Computed values

Crystal; Space group; Functional; Result
Ca₃AuSn₃; C2/m; r2SCAN; "avg. Bader vol. (Ca) 15.5 Å^3; avg. Bader vol. (Au) 31.4 Å^3; avg. Bader vol. (Sn) 38.4 Å^3"
ThIrGa; P-62m; r2SCAN; worst-axis ρ0λ 23.0 ×10⁻¹⁶ Ω m²